Calculated properties

[r2SCAN meta-GGA] cristobalite-type BAsO4: volume of the unit cell (12 atoms) = 137.9 Å³
[vdW-DF-cx] Ga2Se5 (space group I4/m): volume of the unit cell = 334.0 Å³, number of formula units Z = 2, volume per atom = 23.86 Å³
[r²SCAN+rVV10] Rb3PmAc2Se6 (space group C2/m): volume of the unit cell (Z = 2) = 828.0 Å³
[PET-OMAD-S (machine-learned potential)] HgPbZn2Te4 (space group C2/m): volume of the unit cell (Z = 2) = 417.8 Å³, volume per atom = 26.11 Å³
[DFT (PBEsol)] dhcp Co (space group P63/mmc): volume of the unit cell (4 atoms) = 41.46 Å³
[r2SCAN meta-GGA] Mo4N3 (space group Imm2): volume of the unit cell (Z = 2) = 151.9 Å³
[r²SCAN+SOC] B2NP (space group P3m1): volume of the unit cell (Z = 1) = 35.17 Å³, volume per atom = 8.791 Å³
[PET-OMAD-S (machine-learned potential)] NaCl-type ZnSe: volume of the unit cell = 146.5 Å³, number of formula units Z = 4
[r²SCAN+D4] C10H10Cl6IN2P (space group C2/m): volume of the unit cell = 886.9 Å³, number of formula units Z = 2
[DFT (PBEsol)] CuBiTe2 (space group R-3m): volume of the unit cell (hexagonal axes) = 308.3 Å³, number of formula units Z = 3
[r2SCAN meta-GGA] ZrTiZnGa (space group I-4m2): volume of the unit cell = 136.1 Å³, number of formula units Z = 2
[r²SCAN+rVV10] Tl15Sr16AuBr32Cl16 (space group Cmm2): volume of the unit cell = 5307 Å³, number of formula units Z = 2